Calculated properties

## CaScNi2Si4 (space group Amm2, No. 38)
r²SCAN results
remark: metallic, and in good metals electrons carry most of the heat
B/G: 1.89
P-wave velocity VP: 6.96 km/s
shear wave velocity: 3.88 km/s
average speed of sound: 4.32 km/s
characteristic Debye temperature Θ: 514 K
κph,min: 1.3 W/m·K

## CaPd6Al4 (space group P-6m2, No. 187)
r²SCAN results
remark: metallic, and in good metals electrons carry most of the heat
B/G: 2.49
P-wave velocity VP: 5.29 km/s
shear wave velocity: 2.71 km/s
average speed of sound: 3.03 km/s
characteristic Debye temperature Θ: 357 K
κph,min: 0.93 W/m·K

## YRhBN (space group P4/nmm, No. 129)
r²SCAN results
remark: metallic, and in good metals electrons carry most of the heat
B/G: 2.22
P-wave velocity VP: 6.74 km/s
shear wave velocity: 3.57 km/s
average speed of sound: 3.99 km/s
characteristic Debye temperature Θ: 510 K
κph,min: 1.4 W/m·K

## Ba(O2)2 (space group C2, No. 5)
r²SCAN results
B/G: 2.28
P-wave velocity VP: 3.80 km/s
shear wave velocity: 2.00 km/s
average speed of sound: 2.24 km/s
characteristic Debye temperature Θ: 267 K
κph,min: 0.70 W/m·K

## C20H28Ag2N4O10S2 (space group P-1, No. 2)
r2SCAN+rVV10 results
B/G: 2.77
P-wave velocity VP: 3.50 km/s
shear wave velocity: 1.73 km/s
average speed of sound: 1.94 km/s
characteristic Debye temperature Θ: 272 K
κph,min: 0.86 W/m·K

## NbRh (space group P2/m, No. 10)
r²SCAN results
remark: metallic, and in good metals electrons carry most of the heat
B/G: 4.70
P-wave velocity VP: 5.34 km/s
shear wave velocity: 2.18 km/s
average speed of sound: 2.46 km/s
characteristic Debye temperature Θ: 293 K
κph,min: 0.86 W/m·K

## ordered Hf0.2Ti0.8Ir (space group P4/mmm, No. 123)
r²SCAN results
remark: metallic, and in good metals electrons carry most of the heat
B/G: 2.66
P-wave velocity VP: 4.99 km/s
shear wave velocity: 2.50 km/s
average speed of sound: 2.80 km/s
characteristic Debye temperature Θ: 336 K
κph,min: 0.90 W/m·K

## Hf2NbAl (space group P4/mmm, No. 123)
r²SCAN results
remark: metallic, and in good metals electrons carry most of the heat
B/G: 2.59
P-wave velocity VP: 4.24 km/s
shear wave velocity: 2.14 km/s
average speed of sound: 2.40 km/s
characteristic Debye temperature Θ: 265 K
κph,min: 0.65 W/m·K

## CeMgAg (space group P-62m, No. 189)
r²SCAN results
remark: metallic, and in good metals electrons carry most of the heat
B/G: 2.91
P-wave velocity VP: 3.50 km/s
shear wave velocity: 1.70 km/s
average speed of sound: 1.91 km/s
characteristic Debye temperature Θ: 193 K
κph,min: 0.44 W/m·K

## Na3H5Se4O16 (space group P-1, No. 2)
r²SCAN results
B/G: 1.60
P-wave velocity VP: 3.84 km/s
shear wave velocity: 2.24 km/s
average speed of sound: 2.49 km/s
characteristic Debye temperature Θ: 319 K
κph,min: 0.86 W/m·K

## NaHSO4 (space group P21/c)
r²SCAN results
B/G: 1.99
P-wave velocity VP: 4.63 km/s
shear wave velocity: 2.54 km/s
average speed of sound: 2.83 km/s
characteristic Debye temperature Θ: 370 K
κph,min: 1.0 W/m·K

## Ta2O5 (space group Pbam, No. 55)
r²SCAN results
B/G: 1.02
P-wave velocity VP: 2.94 km/s
shear wave velocity: 1.91 km/s
average speed of sound: 2.10 km/s
characteristic Debye temperature Θ: 242 K
κph,min: 0.56 W/m·K
experimental value: Ta2O5 (phase not stated): longitudinal speed of sound = 4.8 km/s (textured polycrystalline sputtered film), transverse speed of sound = 2.6 km/s (textured sputtered film, surface acoustic waves)

## CuCoGeS4 (space group Imma, No. 74)
r²SCAN results
B/G: 1.71
P-wave velocity VP: 6.36 km/s
shear wave velocity: 3.64 km/s
average speed of sound: 4.05 km/s
characteristic Debye temperature Θ: 475 K
κph,min: 1.2 W/m·K

## Au2AlSn (space group P21/m, No. 11)
r²SCAN results
remark: metallic, and in good metals electrons carry most of the heat
B/G: 4.56
P-wave velocity VP: 3.29 km/s
shear wave velocity: 1.35 km/s
average speed of sound: 1.53 km/s
characteristic Debye temperature Θ: 170 K
κph,min: 0.46 W/m·K

## Sc7Al (space group Fm-3m, No. 225)
r²SCAN results
remark: metallic, and in good metals electrons carry most of the heat
B/G: 1.75
P-wave velocity VP: 5.88 km/s
shear wave velocity: 3.35 km/s
average speed of sound: 3.72 km/s
characteristic Debye temperature Θ: 387 K
κph,min: 0.85 W/m·K

## TiW4Si10 (space group I4/mmm, No. 139)
r²SCAN results
remark: metallic, and in good metals electrons carry most of the heat
B/G: 1.14
P-wave velocity VP: 7.29 km/s
shear wave velocity: 4.63 km/s
average speed of sound: 5.09 km/s
characteristic Debye temperature Θ: 636 K
κph,min: 1.6 W/m·K

## Ba(OH)I·4H2O (space group P-1)
r2SCAN+rVV10 results
B/G: 3.10
P-wave velocity VP: 3.63 km/s
shear wave velocity: 1.72 km/s
average speed of sound: 1.94 km/s
characteristic Debye temperature Θ: 252 K
κph,min: 0.75 W/m·K

## NbNiGe2 (space group P4/nmm, No. 129)
r²SCAN results
remark: metallic, and in good metals electrons carry most of the heat
B/G: 1.63
P-wave velocity VP: 6.00 km/s
shear wave velocity: 3.49 km/s
average speed of sound: 3.87 km/s
characteristic Debye temperature Θ: 469 K
κph,min: 1.2 W/m·K

## Sr6Pd2Cu (space group C2/m, No. 12)
r2SCAN+rVV10 results
remark: metallic, and in good metals electrons carry most of the heat
B/G: 2.23
P-wave velocity VP: 2.79 km/s
shear wave velocity: 1.48 km/s
average speed of sound: 1.65 km/s
characteristic Debye temperature Θ: 145 K
κph,min: 0.28 W/m·K

## TiRh4Zn2Sn (space group P4/mmm)
r²SCAN results
remark: metallic, and in good metals electrons carry most of the heat
B/G: 3.19
P-wave velocity VP: 5.28 km/s
shear wave velocity: 2.48 km/s
average speed of sound: 2.80 km/s
characteristic Debye temperature Θ: 342 K
κph,min: 0.97 W/m·K

## Y2Mo4O15 (space group P21/c, No. 14)
r²SCAN results
B/G: 1.64
P-wave velocity VP: 4.61 km/s
shear wave velocity: 2.67 km/s
average speed of sound: 2.97 km/s
characteristic Debye temperature Θ: 351 K
κph,min: 0.88 W/m·K

## Sc8C4N (space group R-3m, No. 166)
r²SCAN results
remark: metallic, and in good metals electrons carry most of the heat
B/G: 1.52
P-wave velocity VP: 7.81 km/s
shear wave velocity: 4.62 km/s
average speed of sound: 5.12 km/s
characteristic Debye temperature Θ: 607 K
κph,min: 1.5 W/m·K

## FeGa (space group R-3m)
r²SCAN results
remark: metallic, and in good metals electrons carry most of the heat
B/G: 2.45
P-wave velocity VP: 5.04 km/s
shear wave velocity: 2.59 km/s
average speed of sound: 2.90 km/s
characteristic Debye temperature Θ: 364 K
κph,min: 1.0 W/m·K

## Cs6PbS4 (space group P63mc, No. 186)
r2SCAN+rVV10 results
B/G: 2.83
P-wave velocity VP: 2.39 km/s
shear wave velocity: 1.17 km/s
average speed of sound: 1.32 km/s
characteristic Debye temperature Θ: 115 K
κph,min: 0.23 W/m·K

## Ti3PtN (space group I4/mcm)
r²SCAN results
remark: metallic, and in good metals electrons carry most of the heat
B/G: 2.24
P-wave velocity VP: 6.27 km/s
shear wave velocity: 3.31 km/s
average speed of sound: 3.71 km/s
characteristic Debye temperature Θ: 462 K
κph,min: 1.3 W/m·K

## Sc2TiPt2In3 (space group Amm2, No. 38)
r²SCAN results
remark: metallic, and in good metals electrons carry most of the heat
B/G: 2.10
P-wave velocity VP: 4.44 km/s
shear wave velocity: 2.40 km/s
average speed of sound: 2.67 km/s
characteristic Debye temperature Θ: 296 K
κph,min: 0.71 W/m·K

## C9H9BrCuN5 (space group P-1, No. 2)
r2SCAN+rVV10 results
B/G: 2.32
P-wave velocity VP: 3.93 km/s
shear wave velocity: 2.06 km/s
average speed of sound: 2.30 km/s
characteristic Debye temperature Θ: 313 K
κph,min: 0.93 W/m·K

## MgAg4 (space group C2/m, No. 12)
r²SCAN results
remark: metallic, and in good metals electrons carry most of the heat
B/G: 3.18
P-wave velocity VP: 3.82 km/s
shear wave velocity: 1.80 km/s
average speed of sound: 2.03 km/s
characteristic Debye temperature Θ: 232 K
κph,min: 0.61 W/m·K

## ErCrO3 (space group Pnma, No. 62)
r2SCAN+U results
B/G: 1.97
P-wave velocity VP: 6.59 km/s
shear wave velocity: 3.63 km/s
average speed of sound: 4.04 km/s
characteristic Debye temperature Θ: 546 K
κph,min: 1.6 W/m·K

## GdCu5 (space group P6/mmm)
r²SCAN results
remark: metallic, and in good metals electrons carry most of the heat
B/G: 2.69
P-wave velocity VP: 4.50 km/s
shear wave velocity: 2.24 km/s
average speed of sound: 2.52 km/s
characteristic Debye temperature Θ: 306 K
κph,min: 0.83 W/m·K

## Dy3Si2O6Cl5 (space group C2/m, No. 12)
r²SCAN results
B/G: 1.99
P-wave velocity VP: 4.82 km/s
shear wave velocity: 2.64 km/s
average speed of sound: 2.94 km/s
characteristic Debye temperature Θ: 327 K
κph,min: 0.78 W/m·K

## Y4SiSbSe2 (space group P2/m)
r2SCAN+rVV10 results
remark: metallic, and in good metals electrons carry most of the heat
B/G: 1.54
P-wave velocity VP: 5.05 km/s
shear wave velocity: 2.98 km/s
average speed of sound: 3.30 km/s
characteristic Debye temperature Θ: 333 K
κph,min: 0.70 W/m·K